LDA gives SrPdAg4 in P-6m2, #187 a mean density of states in a window of roughly ±0.2 eV centred on EF of 0.298 states/eV per atom.

AM05 gives a sheet of HfZrTaS6 (+1.2% biaxial strain in its plane) a mean density of states in a window of roughly ±0.2 eV centred on EF of 0.341 states/eV per atom, a strain energy of 3.372 meV/atom and an avg. in-plane σ2D (tension > 0) of 1.196 N/m.

PBEsol predicts that IrCuZnGa in I-4m2 (+2.4% biaxial strain in the (001) plane, other dimensions held) has a mean density of states in a window of roughly ±0.2 eV centred on EF of 0.334 states/eV per atom, a mean carrier speed at the Fermi energy of 6.981 10⁵ m/s, a strain energy of 16.73 meV/atom and a direction-averaged in-plane stress σip (positive for tension) of 8.246 GPa.

HSE06 predicts that LaAuPd2 in R3m, #160 (lattice fixed to that of LaAuCu2) has a mean density of states in a window of roughly ±0.2 eV centred on EF of 0.393 states/eV per atom and a mean carrier speed at the Fermi energy of 5.226 10⁵ m/s.

mTASK gives RuCo3Ni3 in R3m (remark: doubtful: the average over energy may be far from the value at the Fermi level itself, and can even change the other way) a mean density of states in a window of roughly ±0.2 eV centred on EF of 1.049 states/eV per atom.

MS-B86bl predicts that La3ZnIn2 in P4/mmm, #123 has a mean density of states in a window of roughly ±0.2 eV centred on EF of 0.845 states/eV per atom.

BLYP predicts that AuMnO2 in R-3m has a mean density of states in a window of roughly ±0.2 eV centred on EF of 0.410 states/eV per atom, a mean carrier speed at the Fermi energy of 2.149 10⁵ m/s, a spin polarization around the Fermi energy of 99.33 % and a maximum atom-resolved spin moment of 3.772 Bohr magnetons.

PBEsol gives vanadium monosulfide (VS) in Pnma, #62 (strained +2.25% in shear between [001] and [100]) a mean density of states in a window of roughly ±0.2 eV centred on EF of 0.899 states/eV per atom, a strain energy of 3.075 meV/atom and a shear stress component of 3.351 GPa.

HSE06 gives Sc2GeTe in P63/mmc, #194 (+3.6% strain along [11-20], no Poisson relaxation) a mean density of states in a window of roughly ±0.2 eV centred on EF of 0.107 states/eV per atom, a strain energy of 11.19 meV/atom and a uniaxial stress (+ tensile, − compressive) of 4.190 GPa.

HISS+SOC predicts that SrIrZn in Imma, #74 has a mean density of states in a window of roughly ±0.2 eV centred on EF of 0.416 states/eV per atom.

HISS predicts that MgPt2Ga in I4/mmm, #139 has a mean density of states in a window of roughly ±0.2 eV centred on EF of 0.160 states/eV per atom and a mean carrier speed at the Fermi energy of 13.91 10⁵ m/s.

optB86b-vdW gives PtCoO2 delafossite a mean density of states in a window of roughly ±0.2 eV centred on EF of 0.205 states/eV per atom and a mean carrier speed at the Fermi energy of 5.626 10⁵ m/s.

BLYP predicts that MnCo7 in P-6m2, #187 (remark: doubtful) has a mean density of states in a window of roughly ±0.2 eV centred on EF of 0.983 states/eV per atom, a spin polarization around the Fermi energy of -36.27 % and a maximum atom-resolved spin moment of 2.346 Bohr magnetons.

PBEsol predicts that MgNb2Ir3 in P4/mmm has a mean density of states in a window of roughly ±0.2 eV centred on EF of 0.792 states/eV per atom, a Hill-averaged shear modulus GH of 91.13 GPa, a polycrystalline Young's modulus (Hill) of 238.5 GPa, an elastic stiffness constant C11 of 315.8 GPa, an elastic stiffness constant C12 of 154.8 GPa and an elastic stiffness constant C13 of 162.4 GPa.

r2SCAN predicts that ordered PbSi0.5Ge1.5 in Cm, #8 (at p = 2 GPa) has a mean density of states in a window of roughly ±0.2 eV centred on EF of 0.068 states/eV per atom.

r2SCAN predicts that ordered Sn1.5Ge1.5Pb2 in R3m, #160 has a mean density of states in a window of roughly ±0.2 eV centred on EF of 0.153 states/eV per atom.

HSE12 gives Sb3AlN3P in P3m1 a mean density of states in a window of roughly ±0.2 eV centred on EF of 0.080 states/eV per atom.

r2SCAN predicts that Ti2ScN in R-3m, #166 has a mean density of states in a window of roughly ±0.2 eV centred on EF of 1.043 states/eV per atom, a mean carrier speed at the Fermi energy of 2.018 10⁵ m/s, a Hill-averaged shear modulus GH of 61.16 GPa, a polycrystalline Young's modulus (Hill) of 157.6 GPa, an elastic stiffness constant C11 of 272.0 GPa and an elastic stiffness constant C12 of 60.21 GPa.

r2SCAN predicts that MgV3N in Pm-3m, #221 (lattice fixed to that of MgTi3N) has a mean density of states in a window of roughly ±0.2 eV centred on EF of 0.737 states/eV per atom, a spin polarization around the Fermi energy of 24.66 %, an elastic stiffness constant C11 of 137.2 GPa, an elastic stiffness constant C12 of 171.0 GPa, an elastic stiffness constant C44 of 87.53 GPa and a maximum atom-resolved spin moment of 1.316 Bohr magnetons.

vdW-DF3-opt2 gives magnesium acetylide (MgC2) in P6/mmm, #191 (lattice fixed to that of MgB2) a mean density of states in a window of roughly ±0.2 eV centred on EF of 0.435 states/eV per atom and a mean carrier speed at the Fermi energy of 7.423 10⁵ m/s.

LDA predicts that YNb2Ni2 in I4/mmm, #139 has a mean density of states in a window of roughly ±0.2 eV centred on EF of 1.435 states/eV per atom.

optPBE-vdW gives the (110) surface of ZrNbMn2 in P4/mmm (4.3 Å film) a mean density of states in a window of roughly ±0.2 eV centred on EF of 1.306 states/eV per atom, a spin polarization around the Fermi energy of -39.35 % and a maximum atom-resolved spin moment of 1.769 Bohr magnetons.

vdW-DF-C09 gives La2AuAl7 in P4mm, #99 (remark: doubtful: the average over energy may be far from the value at the Fermi level itself, and can even change the other way) a mean density of states in a window of roughly ±0.2 eV centred on EF of 0.399 states/eV per atom.

r2SCAN predicts that Cu4AgAl5 in P4/mmm, #123 (lattice fixed to that of Cu4NiAl5) has a mean density of states in a window of roughly ±0.2 eV centred on EF of 0.287 states/eV per atom, an elastic stiffness constant C11 of 153.3 GPa, an elastic stiffness constant C12 of 188.3 GPa, an elastic stiffness constant C13 of 179.9 GPa, an elastic stiffness constant C33 of 168.8 GPa and an elastic stiffness constant C44 of 73.96 GPa.